First-principles data

Compound	Space group	System	Theory	Remark	Result	measured
scandium hafnium zirconium germanide ScHfZr4Ge4	P4/m	-	r2SCAN	metallic, and in good metals electrons carry most of the heat	Pugh ratio (K/G) 1.48; longitudinal speed of sound 5.64 km s⁻¹; transverse sound velocity 3.37 km s⁻¹; Debye sound velocity v_D 3.73 km s⁻¹; T_Debye 413 K; minimum phonon thermal conductivity 0.95 W/mK	-
hcp Ni	P63/mmc	-	r2SCAN	-	a-axis lattice constant 2.443 Å; cell length c 4.077 Å; calculated density 9.251 g/cm3; mean nearest-neighbour distance 2.443 Å; shortest Ni–neighbor distance in the first coordination shell 2.443 Å; distance from nickel to the furthest atom in its first coordination sphere 2.479 Å	a = 2.495, c = 4.088 Å (α, hcp, 298 K); Ni (Fm-3m): density 8.9 g/cm³ (fibre)
calcium hafnium nitride CaHfN2	I41/amd	-	PBEsol	-	lowest optical phonon frequency at Γ (imaginary shown as negative) -181.4 cm⁻¹	-
La3SbS6	Cmc21	holes	HSE06 + SOC	-	S (300 K, doping 1e+18 cm⁻³) 677 μV K⁻¹; S (300 K, doping 1e+19 cm⁻³) 479 μV K⁻¹; S (300 K, doping 1e+20 cm⁻³) 281 μV K⁻¹; S (300 K, doping 1e+21 cm⁻³) 84 μV K⁻¹	-